alpha-aluminum oxide, Zn_Al–Mg_Al complex / PBE0 / binding energy of the complex (Mg_Al⁰ + Zn_Al⁺¹ -> (Mg_Al–Zn_Al)⁺¹, isolated defects minus complex) 0.28 eV / binding energy of the complex (Mg_Al⁰ + Zn_Al⁰ -> (Mg_Al–Zn_Al)⁰, isolated defects minus complex) 0.41 eV / binding energy of the complex (Mg_Al⁻¹ + Zn_Al⁰ -> (Mg_Al–Zn_Al)⁻¹, isolated defects minus complex) 0.18 eV / binding energy of the complex (Mg_Al⁻¹ + Zn_Al⁻¹ -> (Mg_Al–Zn_Al)⁻², isolated defects minus complex) -0.46 eV
4H-silicon carbide, Hᵢ–V_Si complex / HSE06 (remark: v_Si–H_i can rearrange into a lower defect; v_Si can rearrange into a lower defect) / binding energy of the complex (Fermi level at the valence band maximum, isolated defects minus complex) 2.66 eV / binding energy of the complex (Fermi level in the middle of the gap, isolated defects minus complex) 4.08 eV / binding energy of the complex (neutral pair from neutral constituents, isolated defects minus complex) 5.00 eV
C-type yttria, V_Y–V_O complex / HSE06 (remark: the host may rearrange around v_O–v_Y(+2)) / binding energy of the complex (V_O⁺² + V_Y⁰ -> (V_O–V_Y)⁺², isolated defects minus complex) 1.56 eV
monoclinic ZrO2 (P21/c), Sr on Zr's site next to Sr on Zr's site / HSE06 (remark: the host may rearrange around Sr_Zr–Sr_Zr(0); the host may rearrange around Sr_Zr(+2)) / binding energy of the complex (Fermi level at the host's own trapped hole's level, isolated defects minus complex) 0.70 eV
monoclinic hafnia (P2₁/c, #14), Y_Hf–Sc_Hf complex / HSE06 / binding energy of the complex (Fermi level in the middle of the gap, isolated defects minus complex) -0.17 eV / binding energy of the complex (Fermi level at the conduction band minimum, isolated defects minus complex) -0.17 eV / binding energy of the complex (neutral pair from neutral constituents, isolated defects minus complex) 1.13 eV
HfZrO4 (Pc), Al on Hf's site next to W on Hf's site, an ordered alloy / HSE06 (remark: some electrons of Al_Hf–W_Hf(-4) may be the host's own; Al_Hf–W_Hf(-4) may not be converged; some electrons of W_Hf(-3) may be the host's own) / binding energy of the complex (Al_Hf⁻¹ + W_Hf⁻³ -> (Al_Hf–W_Hf)⁻⁴, isolated defects minus complex) -0.18 eV
wurtzite BeO (P63mc), B on Be's site next to Li on Be's site / r²SCAN (remark: some electrons of B_Be–Li_Be(-4) may be the host's own; B_Be–Li_Be(-4) may not be converged) / binding energy of the complex (B_Be⁻³ + Li_Be⁻¹ -> (B_Be–Li_Be)⁻⁴, isolated defects minus complex) -1.38 eV